DFT results

Formula  Symmetry  Case  Method  Remark  Result
orthorhombic Y$_2$FeGe$_4$  #38  -  DFT-r2SCAN  -  G-modulus 48.6 GPa; elastic modulus (E) 122 GPa; Poisson ratio (ν) 0.25; density ρ 6.32 g/cm^3; B 81.6 GPa; universal anisotropy index (5G_V/G$_R$ + K$_V$/K$_R$ − 6) 0.32
monoclinic C$_4$H$_{12}$Cl$_2$FeO$_4$  #14  -  r2SCAN+rVV10  -  stiffness matrix element C$_{46}$ -3.8 GPa
monoclinic KCmW$_2$O$_8$  #15  -  DFT-r2SCAN  -  m$_e$* (DOS) 6.2 m₀; effective density of states at the conduction band edge at 300 K 3.9e+20 cm⁻³; energy distance to the next-lowest conduction band with the same spin orientation 0.09 eV; hole effective mass m$_h$* 20 m₀; m*$_{DOS}$,h 21 m₀; N$_v$ at 300 K 2.4e+21 cm⁻³
orthorhombic Sn$_3$Si$_2$C$_3$  #42  on the lattice of Ge3Si2C3  DFT-PBEsol  without LO-TO splitting  ω$_{max}$(Γ) 915 cm^-1
orthorhombic Hg$_2$CdTe$_2$Se  #36  -  DFT-r2SCAN  -  density ρ 7.05 g/cm^3; E$_{hull}$ (compound itself excluded from the hull) 37 meV atom⁻¹; cohesive energy E$_c$ 1.86 eV atom⁻¹
Pm-3m NbRh3(110) on Pnma YScO3(100)  -  -  r2SCAN+rVV10  this method failed a lab check: work of separation  interface separation energy 2.41 J/m²
rhombohedral LaRhH$_6$  #166  -  DFT-PBEsol  -  lowest zone-center optical phonon frequency (negative if imaginary) 84.28 cm^-1
Sr2Ir4AlGe3  P-4m2  -  DFT-r2SCAN  -  g(E$_F$) 0.38 per eV per atom